At the r²SCAN level, Ti₃MnCo₄ in R3̄m shows a total spin moment of 6.87 μB/formula unit.

At the r2SCAN+rVV10 level, LiHgSI in Pna2₁ shows a total magnetic moment per formula unit of 0.00 μB.

According to rev-vdW-DF2, ScFeCl₆ in R3 (remark: another spin order may be lower) has a net magnetisation per formula unit of 5.00 μB.

At the r²SCAN level, MnNi₅ in Cmmm shows a magnetic moment per formula unit of 7.03 μB.

At the HSE06+D3 level, ReTe₂ in P1̄ shows a total spin moment per formula unit of 0.00 μB.

At the r²SCAN level, Cs2GeI6 in Fm-3m shows a total magnetic moment of 0.00 μB per formula unit.

At the WC level, Mn3AuZn4 in Cmmm (remark: another spin order may be lower) shows a total spin moment of 8.90 μB/formula unit.

According to r2SCAN+rVV10, LiSiAsSe in Pca2₁ has a magnetic moment of 0.00 μB/formula unit.

At the r2SCAN+rVV10 level, Ti₃Rh₂Ag in P4/mmm (remark: another spin order may be lower) shows a magnetic moment per formula unit of 1.98 μB.

At the r²SCAN level, InVSi₂O₆ in C2/c (remark: another spin order may be lower) shows a net magnetisation per formula unit of 2.0 μB.

At the r2SCAN+rVV10 level, Ta₈Tc in I4/mmm shows a net magnetic moment of 0.00 μB per formula unit.

At the GGA-PBEsol level, Sc2MnRu2Sn in C2/m (remark: another spin order may be lower) shows a magnetic moment of 2.76 μB per formula unit.